DFT results

Calculations on Zn₂Cd₃SeTe₄ [I-4m2] with MACE-MPA-0 (machine-learned potential) yield a volume of the unit cell of 648.8 Å³ and a number of formula units Z of 2.

With HSE06, we obtain for AgZnPd₆Fe₄ [I4/mmm] (remark: doubtful: the cell isn't fully relaxed) a unit cell volume (Z = 2) of 356.2 Å³.

With MACE-MPA-0 (machine-learned potential), we obtain for Cr₂NF [R-3m] a unit-cell volume (hexagonal axes, 12 atoms) of 176.7 Å³.

Calculations on BiInTl [P6₃/mmc] with r2SCAN yield a unit cell volume (Z = 2) of 180.4 Å³.

Calculations on Al₆C₃N₂ [R-3m] with r2SCAN yield a unit cell volume (hexagonal axes, 33 atoms) of 357.1 Å³ and a volume per atom of 10.82 Å³.

Calculations on Co₃S₄ [Fd-3m] with SevenNet-0 (machine-learned potential) yield a unit cell volume of 804.9 Å³ and a number of atoms in the cell of 56.

With RPBE, we obtain for RbYTe₂O₆ [Pnma] a unit cell volume of 851.2 Å³ and a number of atoms in the cell of 40.

With HSE12s, we obtain for Sc2ZrIn [P4/mmm] a volume of the conventional unit cell (4 atoms) of 93.48 Å³.

With HSE06, we obtain for Al₂Ir₂FeMnNb₂ [P-4m2] (remark: doubtful: the cell isn't fully relaxed) a unit cell volume (Z = 1) of 112.9 Å³.

Calculations on Pt₂CoTi₃Si₃ [P3m1] with r2SCAN yield a volume of the unit cell of 146.6 Å³, a number of formula units Z of 1 and a volume per atom of 16.29 Å³.

With r2SCAN+D4, we obtain for cubic CdS [F-43m] a unit-cell volume of 200.8 Å³ and a number of atoms in the cell of 8.

With PBEsol, we obtain for CoZrP [F-43m] a conventional cell volume of 179.3 Å³, a number of formula units Z of 4 and a volume per atom of 14.95 Å³.

With r2SCAN, we obtain for CsNaGeF6 [F-43m] a unit cell volume of 612.0 Å³ and a number of formula units Z of 4.

With SevenNet-l3i5 (machine-learned potential), we obtain for BiPd₆Ca [Cmmm] a unit cell volume of 847.9 Å³, a number of formula units Z of 6 and a volume per atom of 17.66 Å³.

Calculations on GeSi₈C₉ [P31m] with r2SCAN+rVV10 yield a unit cell volume (Z = 2) of 376.9 Å³.

Calculations on LiYC [F-43m] with PBEsol yield a cell volume V (12 atoms) of 178.6 Å³.

Calculations on InCdRh [Imma] with r2SCAN+rVV10 yield a unit cell volume of 247.2 Å³ and a number of atoms in the cell of 12.

With r2SCAN, we obtain for MgAgAsO₄ [I-4] a unit-cell volume of 216.6 Å³ and a number of formula units Z of 2.

Calculations on BiScO₄ [P2/c] with r2SCAN yield a unit cell volume (12 atoms) of 151.5 Å³ and a volume per atom of 12.62 Å³.

Calculations on Na2LiFe3O6 [C2/m] with HSE06 yield a unit cell volume of 243.9 Å³, a number of atoms in the cell of 24 and a volume per atom of 10.16 Å³.

With r2SCAN, we obtain for BiSr₄AsO [I4mm] a cell volume V of 418.7 Å³ and a number of atoms in the cell of 14.

Calculations on zinc-blende GaN [F-43m] with LAK yield a unit cell volume (8 atoms) of 94.25 Å³.

With r2SCAN, we obtain for YBaLiTe₃ [Cmcm] a unit cell volume of 783.4 Å³ and a number of atoms in the cell of 24.

Calculations on Ni₄Rh [I4/mmm] with rVV10 yield a volume of the conventional unit cell (Z = 2) of 119.0 Å³ and a volume per atom of 11.90 Å³.